* MgZnGe2As4 in I-4: r2SCAN+rVV10 calculated density 4.75 g/cc, ΔE vs. competing phases 19 meV per atom, cohesive energy 3.25 eV atom⁻¹
* lanthanum scandium oxide La2Sc2O in P4/mmm: r2SCAN meta-GGA modulus of rigidity (G) 45.8 GPa, elastic modulus (E) 110 GPa, Poisson coefficient 0.20, calculated density 5.27 g/cc, bulk modulus 57.7 GPa, universal elastic anisotropy index 0.35
* CsRbCd2Sb2 in P-3m1: r2SCAN+rVV10 shifted to the HSE06 gap calculated absorption threshold measured from the band-gap energy 0.02 eV, absorption threshold for vertical transitions at α = 10 μm⁻¹ 1.11 eV, direct absorption coefficient at 589 nm 17 per μm, photovoltaic efficiency limit of a 0.5 μm film from direct optical transitions 24.4 %
* manganese nitrate (Mn(NO3)2) in Pa-3: HSE06 hybrid DFT calculated Eg^dir 4.43 eV
* Ga2TeSe2 in Cc, electrons: HSE06 + spin-orbit coupling thermoelectric power at 900 K and a carrier density of 1e+18 cm⁻³ -623 μV K⁻¹, thermoelectric power at 900 K and a carrier density of 1e+19 cm⁻³ -428 μV K⁻¹, thermoelectric power at 900 K and a carrier density of 1e+20 cm⁻³ -255 μV K⁻¹, thermoelectric power at 900 K and a carrier density of 1e+21 cm⁻³ -134 μV K⁻¹
* CaPb in P4/mmm, (101) surface, 11.2 Å film: MGGAC E_vac − EF 3.41 eV
* La3AsSe6 in Cmc21: r2SCAN+rVV10 Se 4p PDOS per atom integrated over occupied states 4.6, normalized first moment of the occupied Se 4p projected density of states about the VBM -2.01 eV
* Cd3ZnS3Te in R3m: r2SCAN meta-GGA (remark: without LO-TO splitting) highest-frequency Γ mode without LO–TO splitting 273 cm-1
* olivine-type Mg2GeSe4: r2SCAN meta-GGA formation enthalpy -0.99 eV atom⁻¹
* intermetallic Hf2IrCu in Fm-3m: r2SCAN meta-GGA nearest-neighbour Hf–Cu distance 2.81 Å, nearest-neighbour Hf–Ir distance 2.81 Å
* silver cobalt chromium selenide AgCoCr4Se8 in F-43m, at 600 K: r2SCAN meta-GGA phonon frequency at which cumulative κ_lat reaches 50% of the total 32 cm-1, phonon frequency at which cumulative κ_lat reaches 90% of the total 100 cm-1
* lithium neptunium nitride Li2NpN2 in P-3m1: HSE06 hybrid DFT calculated band gap 2.19 eV